## Hf5Fe4Co (space group P4/mmm)
r2SCAN results
mean Bader charge (Hf): 1.29 e
mean Bader charge (Fe): -1.30 e
mean Bader charge (Co): -1.26 e

## AgAuGa (space group P-6m2)
r2SCAN results
mean Bader charge (Ag): 0.13 e
mean Bader charge (Au): -0.55 e
mean Bader charge (Ga): 0.42 e